Y2Ru3Cu in R-3m by r2SCAN meta-GGA => bulk modulus B 147 GPa
Bi2Ge2Te5 in R3m by r²SCAN+rVV10 => bulk modulus B 31 GPa
MgSn(AsO4)2 in C2/m by r2SCAN meta-GGA => bulk modulus B 78 GPa
Tl2Cu2Zr3S8 in C2/m by r2SCAN meta-GGA => bulk modulus B 37 GPa
V7Ge in I4/mmm by r2SCAN meta-GGA => bulk modulus B 160 GPa
TaMoSe4 in P-6m2 by r²SCAN+rVV10 => bulk modulus B 49 GPa
SrCoSi in P4/nmm by DFT (PBEsol) => bulk modulus B 41 GPa
C20H15AuN2Sn in C2/c by r²SCAN+rVV10 => bulk modulus B 15 GPa
Mn3Ti3Sb2O16 in P1 by r²SCAN+U => bulk modulus B 131 GPa
SrPd2Ge2 in I4/mmm by r2SCAN meta-GGA => bulk modulus B 84 GPa
LaRuC2 in Amm2 by r2SCAN meta-GGA => bulk modulus B 155 GPa
SrPtSb2 in P21/m by r²SCAN+rVV10 => bulk modulus B 71 GPa
Ta6O13 in C2/m by r2SCAN meta-GGA => bulk modulus B 192 GPa
Sr5Zn6 in Cmmm by r2SCAN meta-GGA => bulk modulus B 28 GPa
orthorhombic Y2TiO5 in Pnma by r2SCAN meta-GGA => bulk modulus B 148 GPa
Rb7Mn2I11 in C2 by r²SCAN+U+rVV10 => bulk modulus B 11 GPa
CoSn(SO4)2 in P-1 by r²SCAN+U => bulk modulus B 60 GPa
Ba2RuIrGe2 in P-4m2 by r²SCAN+rVV10 => bulk modulus B 34 GPa
Sr3Ag2Sc2O5S2 in I4/mmm by r2SCAN meta-GGA => bulk modulus B 93 GPa
In4B2P3As3 in P3m1 by DFT (PBEsol) => bulk modulus B 71 GPa
ZnB3As3Se in R3m by r2SCAN meta-GGA => bulk modulus B 107 GPa
Ti2RuNiAs2 in I-42d by MACE-MPA-0 (machine-learned potential) => bulk modulus B 163 GPa
NbFe4In in F-43m by r2SCAN meta-GGA => bulk modulus B 154 GPa
potassium lead chloride in P21/c by PBE, Reuss's bound, as under hydrostatic pressure (remark: it relaxed far from the starting structure) => bulk modulus B 14 GPa